Computed values

DFT-HSE06 predicts that Ga2BiSb in I-42d has a theoretical band gap of 0.0 eV.
r²SCAN+SOC gives Ta2W2Mo in I4mm (+2% uniaxial strain along [100]) a D(E) averaged from about 0.2 eV below to about 0.2 eV above EF of 0.489 states/eV per atom.
r²SCAN+rVV10 predicts that Ga2Se5 in I4/m (at 600 K) has a κL,a of 1.4 W/mK, a b-axis lattice thermal conductivity of 1.4 W/mK and a lattice thermal conductivity along [001] of 2.4 W/mK.
DFT-r2SCAN predicts that Y3Cu4Zn2 in Amm2 has an average Bader charge of Y of 1.61 e, an average Bader charge of Cu of -0.97 e and an average Bader charge of Zn of -0.47 e.
r²SCAN+rVV10 gives Hf3TeCl7 in Cm a convex hull distance ΔE_hull of 32 meV/atom, a cohesion energy of 4.74 eV/atom, a ρ_calc of 5.06 g/cm³ and a formation enthalpy with spin-orbit coupling of -1.855 eV/atom.
DFT (LDA) gives the (0 1 0) Na2Cu2CrTe4 surface in C2/m (7.9 Å film) an E_vac − EF of 4.5 eV.
PBEsol+DMFT gives RuO2 in C2/m a maximum dynamically screened moment of a d shell in the paramagnetic state of 0.697 μB, a maximum short-time (τ = 0) d-shell moment of 1.747 μB and a quasiparticle mass renormalization of 1.629.
DFT-HSE06 gives Rb3AuO in P63/mmc a theoretical band gap of 1.9 eV.
DFT-r2SCAN gives NbAl3 on a GaN(000-1) substrate an interface energy of -0.48 J/m².
DFT-r2SCAN predicts that Pt2Ag3Au2 in C2/m has an ε′(633 nm) of -7.9 and an imaginary part of the relative permittivity at 633 nm of 18.
DFT-r2SCAN gives PtCuAl2 in Fm-3m a plasma frequency ωp of 7.45 eV, an RMS Fermi velocity of 11.8 ×10⁵ m/s and a ρλ of 10.5 ×10⁻¹⁶ Ω m².
DFT-HSE06 gives CsBeCrS3 in Cmcm a theoretical band gap of 2.4 eV.
r²SCAN shifted to the HSE06 gap predicts that Ag2Mg3F8 in C2/m has a direct absorption onset at α = 1 μm⁻¹ of 5.34 eV, a theoretical E_onset − Eg of 0.78 eV, a direct absorption onset at α = 10 μm⁻¹ of 7.79 eV, a linear absorption coefficient (direct transitions, 589 nm) of 0.00 per μm and a limiting efficiency of a 0.5-micrometre-thick solar cell based on the direct absorption spectrum of 0.0 %.
r²SCAN+U gives K3CrO4 in Fmm2 a convex hull distance ΔE_hull of 43 meV/atom and a ρ_calc of 2.81 g/cm³.
DFT-r2SCAN gives Sc4InGeC2 in P-6m2 a bare Drude plasma energy of 4.40 eV, an unscreened plasma energy (minimum over polarisation directions) of 0.26 eV, an energy of the lowest plasmon mode of 12.87 eV, a plasmonic quality factor −ε1/ε2 at 633 nm of 0.22 and an αs (opaque sample) of 47 %.
DFT-HSE06 predicts that LaCoAsN in P4/nmm has a maximum absolute site-projected moment within Co spheres of 0.81 μB.
r²SCAN+rVV10 shifted to the HSE06 gap gives K3Sm2TbTe6 in C2/m (remark: 4f levels left out) a theoretical E_onset − Eg of 0.89 eV, a direct absorption onset at α = 10 μm⁻¹ of 2.86 eV, a linear absorption coefficient (direct transitions, 589 nm) of 0.00 per μm and a limiting efficiency of a 0.5-micrometre-thick solar cell based on the direct absorption spectrum of 4.9 %.
DFT-r2SCAN predicts that BaMgAsF in P4/nmm has a root-mean-square displacement of barium along the c axis at 298 K of 0.104 Å, an rms thermal displacement of Ba atoms normal to the c axis at 298 K of 0.098 Å, a root-mean-square displacement of magnesium along the c axis at 298 K of 0.109 Å, an rms thermal displacement of Mg atoms normal to the c axis at 298 K of 0.091 Å, a root-mean-square displacement of arsenic along the c axis at 298 K of 0.099 Å and an rms thermal displacement of As atoms normal to the c axis at 298 K of 0.089 Å.
DFT-r2SCAN predicts that WPd6Ga in P4/mmm has a site-resolved magnetic moment (W) of 0.45 μB.
r²SCAN+rVV10 predicts that P-4m2 InGaP2(001) [zincblende (100)] on P4/nmm Bi2OS2(001) has a work of separation of 0.64 J/m² and a shortest distance across the interface of 2.98 Å.
r²SCAN with HSE06 band edges gives N_S in B3 BeS (remark: further charges may be stable) a number of unpaired electrons in the 0 charge state of 1 and a number of unpaired electrons in the -1 charge state of 0.00.
DFT-r2SCAN gives Sr2(SO3)(SO4) in Cm an average Bader charge of Sr of 1.71 e, an average Bader charge of S of 3.34 e and an average Bader charge of O of -1.44 e.
DFT-HSE06 gives Sr4TiOsO8 in Cmmm a theoretical smallest direct band-gap energy Eg,dir of 1.08 eV.
DFT-r2SCAN predicts that Bi2RuScO6 in P4/mmm has a heat of formation of -1.6 eV/atom.
DFT-r2SCAN gives Cr23C6 in Fm-3m an ε′(633 nm) of 8.9 and an imaginary part of the relative permittivity at 633 nm of 30.
DFT-r2SCAN gives Y5MgS6 in C2/m an EFG Vzz (Mg) of -0.16 ×10²¹ V/m², an EFG asymmetry (Mg) of 0.09, a magnitude of the Mg quadrupole coupling constant of 0.758 MHz and a frequency of the uppermost Mg NQR line of 0.227 MHz.
DFT-r2SCAN predicts that TiV2Pt in Ama2 has a net magnetization of 0.0 μ_B/atom.
r²SCAN+rVV10 predicts that C14H13BrN2OS in P-1 has an energy separation ΔE to the next valence band of 0.03 eV.
DFT-r2SCAN gives MgPt2Al in I4/mmm a V/N of 15 Å3/atom.
DFT-HSE06 gives conduction-band electrons in trigonal TbH3 a thermoelectric power (TEP) at 900 K with doping of 1e+18 per cubic centimetre of 1 uV/K, a thermoelectric power (TEP) at 900 K with doping of 1e+19 per cubic centimetre of -177 uV/K and a thermoelectric power (TEP) at 900 K with doping of 1e+20 per cubic centimetre of -145 uV/K.
r²SCAN+SOC gives BaCuO2 in Cmcm a copper orbital moment m_orb for the [1 0.01 0] spin direction of 0.017 μB, an oxygen orbital moment m_orb for the [1 0.01 0] spin direction of -0.001 μB, a mL(Cu) with spins along the c direction of 0.035 μB and a mL(O) with spins along the c direction of -0.002 μB.
r²SCAN+rVV10 predicts that the (1 1 1) vacancy-ordered double perovskite Rb2ZrCl6 surface in Fm-3m (outermost layer RbCl3, subsurface Zr, from the bulk band edges) has a surface EA of 3.2 eV.